crystal & space group & theory & remark & result \\
\hline
Zn$_2$Sb (zinc antimonide) & P4/nmm & DFT-PBEsol & - & conventional cell volume 111.8 Å³; number of atoms in the cell 6 \\
BaBrFN$_2$Sr$_3$ & P2/m & DFT-r2SCAN & - & conventional cell volume 365.2 Å³; number of atoms in the cell 16; volume per atom 22.82 Å³ \\
GdIr2Si2 & P4/nmm & DFT-r2SCAN & - & conventional cell volume (Z = 2) 167.3 Å³; volume per atom 16.73 Å³ \\
Pb$_2$Fe$_2$O$_5$ (lead iron oxide) & I$\bar{4}$m2 & PBE+U & - & conventional cell volume 621.4 Å³; number of atoms in the cell 36 \\
Ir$_2$PtNiSi$_4$ (iridium platinum nickel silicide) & Pm & DFT-PBEsol & - & conventional cell volume (Z = 1) 111.2 Å³ \\
Ni2InSn & Fm-3m & DFT-PBEsol & - & conventional cell volume (Z = 4) 246.2 Å³ \\
BiBrGd$_4$O$_4$ & Pmmn & r2SCAN+rVV10 & - & conventional cell volume 393.2 Å³; number of atoms in the cell 20 \\
Na2Bi2SO3 & Imm2 & DFT-PBE & - & conventional cell volume 330.4 Å³; number of formula units Z 2; volume per atom 20.65 Å³ \\
RuCrSb$_2$ (ruthenium chromium antimonide) & Pmc2$_1$ & DFT-PBEsol & - & conventional cell volume 147.1 Å³; number of atoms in the cell 8 \\
Ni-Sn compound NiSn & P6$_3$/mmc & SevenNet-l3i5 (machine-learned potential) & - & conventional cell volume 69.43 Å³; number of atoms in the cell 4; volume per atom 17.36 Å³ \\
Zr$_2$WMoS$_8$ (zirconium tungsten molybdenum sulfide) & Pmm2 & GFN1-xTB (tight binding) & doubtful: it relaxed to a cell whose proportions differ from the given one's by over 8% & conventional cell volume 231.1 Å³; number of formula units Z 1 \\
ordered In$_{0.375}$Ga$_{0.375}$Al$_{0.25}$Sb & P3m1 & DFT-PBE & - & conventional cell volume 519.5 Å³; number of atoms in the cell 16 \\
Be2Ru & P63/mmc & r2SCAN+D3(BJ)-ATM & - & conventional cell volume (Z = 4) 112.7 Å³; volume per atom 9.388 Å³ \\
HgMnS$_2$ (mercury manganese sulfide) & R3m & r2SCAN+rVV10 & - & conventional cell volume (hexagonal axes, Z = 3) 279.5 Å³ \\
rock-salt potassium iodide & - & vdW-DF3-opt2 & - & conventional cell volume (8 atoms) 340.8 Å³ \\
Li$_2$MgSi (lithium magnesium silicide) & F$\bar{4}$3m & DFT-r2SCAN & - & conventional cell volume (16 atoms) 257.3 Å³; volume per atom 16.08 Å³ \\
MgFeO$_2$ (magnesium iron oxide) & P4/mmm & SevenNet-l3i5 (machine-learned potential) & - & conventional cell volume (4 atoms) 45.48 Å³ \\
LiIr3 & P63/mmc & DFT-r2SCAN & - & conventional cell volume (8 atoms) 107.8 Å³ \\
Ba2ZnBi2 & Ibam & r2SCAN+rVV10 & - & conventional cell volume 744.4 Å³; number of atoms in the cell 20 \\
Y-Ru compound YRu & R$\bar{3}$m & DFT-PBEsol & - & conventional cell volume (hexagonal axes) 117.3 Å³; number of atoms in the cell 6; volume per atom 19.55 Å³ \\
zinc silicon nitride & I$\bar{4}$2d & r2SCAN+rVV10 & - & conventional cell volume (Z = 4) 162.7 Å³ \\
ordered Mg$_{0.625}$Hg$_{0.375}$ & Cmmm & DFT-r2SCAN & - & conventional cell volume 330.8 Å³; number of atoms in the cell 16 \\
Rb$_2$LiYP$_2$ (rubidium lithium yttrium phosphide) & P$\bar{4}$m2 & DFT-r2SCAN & - & conventional cell volume 172.1 Å³; number of atoms in the cell 6 \\
CdSbS2Br & C2/m & r2SCAN+rVV10 & - & conventional cell volume 490.4 Å³; number of atoms in the cell 20; volume per atom 24.52 Å³ \\